Na<sub>4</sub>Sc<sub>3</sub>RuO<sub>8</sub> (R-3m) was studied in DFT (r2SCAN), where its average volume per atom equals 11 A^3/atom.
Within DFT (r2SCAN), BaMgZn<sub>2</sub>In<sub>2</sub> (P-3m1) is found to have a η of the EFG at Zn of 0.00, a magnitude of C<sub>Q</sub>(Zn) of 12.1 MHz, a frequency of the uppermost Zn NQR line of 3.62 MHz, a main component V<sub>zz</sub> of the EFG tensor at In of 10.7 ×10²¹ V/m², a η of the EFG at In of 0.00 and a magnitude of C<sub>Q</sub>(In) of 201 MHz.
Within r²SCAN+rVV10, Fm-3m ZrN(100) on Pn-3m SiC2N4(100) is found to have a d<sub>min</sub> (film–substrate) of 2.17 Å and an interface dipole of -4.86 eV.
C2H2N2O (Pnma) (at 3 GPa) was studied in PBEsol+D4, where its average volume per atom equals 9 A^3/atom.
TaMnCoAl (F-43m) was studied in DFT (r2SCAN), where its Fröhlich polaron constant α of conduction electrons equals 0.278, its electron polaron binding energy equals 11 meV, its polaronic electron mass equals 1.3 m₀, its hole Fröhlich coupling constant equals 0.219, its hole-polaron binding energy E<sub>b</sub> equals 8.7 meV and its hole-polaron mass m<sub>pol</sub> equals 0.89 m₀.
Co<sub>8</sub>Si (I4/mmm) was studied in DFT (r2SCAN), where its heat of formation equals -0.1 eV/atom.
Fd-3m MgAl2O4(100) on P42/nmc HfO2(001) was studied in r²SCAN+rVV10, where its d<sub>min</sub> (film–substrate) equals 1.80 Å.
LaPd<sub>6</sub>Ga<sub>4</sub> (P-6m2) was studied in DFT (r2SCAN), where its resistivity–mean free path product along the worst axis equals 20.0 ×10⁻¹⁶ Ω m².
Within r²SCAN+rVV10, TiN(001)/MoO<sub>2</sub>(−101) is found to have an interfacial separation of 1.99 Å.
Within DFT (r2SCAN), Zr<sub>3</sub>TiNb<sub>3</sub>N<sub>8</sub> (R-3m) is found to have a free-carrier plasma energy without interband screening of 5.14 eV, a minimum principal-axis bare plasma energy ħω_p,min of 4.41 eV, a lowest volume plasmon energy E<sub>p</sub> of 2.51 eV, an extent of the optically clear region above the plasmon energy of 0.00 eV, a plasmonic quality factor −ε<sub>1</sub>/ε<sub>2</sub> at 633 nm of 1.7 and a percentage of solar radiation absorbed by an opaque slab of 33 %.
the potassium scandium uranium selenide K2Sc2USe6 (C2/m, no. 12) was studied in r²SCAN+rVV10, where its magnetization M equals 0.0 μ_B/atom.
Within DFT (r2SCAN), LaYZr<sub>2</sub> (P4mm) is found to have a G of 18.1 GPa, a Young's modulus of 47.1 GPa, a negative ratio of transverse to axial strain of 0.30, a crystal density of 5.78 g/cm^3, a hydrostatic bulk modulus of 36.1 GPa and an elastic anisotropy index Aᵁ of 0.70.
Within WC, a nanosheet of Sc<sub>2</sub>Se<sub>3</sub> (scandium(III) selenide) (two monolayers stacked with a 180° twist, selenium above deeper-lying selenium) is found to have a VBM depth below vacuum of 6.3 eV.
Cl incorporated on the S sublattice in SnS<sub>2</sub> (tin disulfide) (Fd-3m) (at the chemical potential limit most favorable to the defect) was studied in r²SCAN with HSE06 band edges, where its formation energy at the VBM for charge state +1 equals -1.27 eV and its formation energy at the VBM for charge state 0 equals 0.77 eV.
Within r²SCAN+rVV10, glassy In<sub>0.11</sub>Sb<sub>0.12</sub>Te<sub>0.77</sub> (remark: a learned potential made the glass; its conductivities tend to be high) is found to have a Cahill-Pohl minimum thermal conductivity at 300 K of 0.23 W m-1 K-1, a high-temperature amorphous limit of thermal conductivity (Cahill–Pohl) of 0.23 W m-1 K-1, a longitudinal speed of sound of 2.21 km/s and a transverse elastic wave velocity of 1.17 km/s.
w-boron arsenide was studied in DFT (r2SCAN) (remark: signs depend on the cell's orientation), where its SHG tensor component d<sub>33</sub> equals -10.3 pm/V and its SHG tensor component d<sub>31</sub> equals 4.91 pm/V.
K<sub>2</sub>MnSi<sub>3</sub>O<sub>8</sub> (P1) was studied in r²SCAN+U shifted to the HSE06 gap, where its direct absorption edge (α = 1 μm⁻¹) equals 5.28 eV, its calculated onset energy in excess of the band gap E<sub>g</sub> equals 1.23 eV, its direct absorption edge (α = 10 μm⁻¹) equals 7.68 eV, its direct optical absorption coefficient α at λ = 589 nm equals 0.00 per μm and its maximum theoretical PV efficiency for a 0.5-micrometer-thick absorber (direct absorption only) equals 0.0 %.
Within r²SCAN+rVV10, Li<sub>2</sub>B<sub>2</sub>O<sub>4</sub>(OH)<sub>4</sub> (P2<sub>1</sub>/c) is found to have a magnitude of C<sub>Q</sub>(B) of 0.440 MHz and a frequency of the uppermost B NQR line of 0.226 MHz.
HfSSe (P3m1) was studied in PET-OMAD-S+D3(BJ) (machine-learned potential), where its softest optical mode frequency at q = 0 (negative if unstable) equals 27.78 cm⁻¹.
Cs2MgCd2Se4 (C2/m) was studied in r²SCAN+rVV10, where its distance to the convex hull equals 47 meV/atom, its energy of cohesion equals 3.04 eV/atom and its crystal density equals 5.08 g/cm^3.
Within r²SCAN+rVV10, a random solid solution of Cd<sub>0.75</sub>Cr<sub>0.25</sub>Se (P6<sub>3</sub>mc) is found to have an average magnitude of the local Cr spin moment (atomic spheres) of 3.46 μB.
Within optB86b-vdW, Sc<sub>2</sub>MoAl<sub>2</sub>Ga (C2/m) (remark: doubtful: it includes the strain energy of another functional's geometry) is found to have a mixing enthalpy with respect to R-3m Sc<sub>2</sub>MoAl<sub>3</sub> and R-3m Sc<sub>2</sub>MoGa<sub>3</sub> of -6.760 meV/atom.
C16H10N4O4 (P-1) was studied in r²SCAN+rVV10, where its m<sub>e</sub>* equals 9.60 m₀.
Within DFT (r2SCAN), V substituting for Mo in MoNi5 (F-43m) (12.5% V) is found to have a density of states within about 0.4 eV of the Fermi energy of 0.953 states/eV per atom.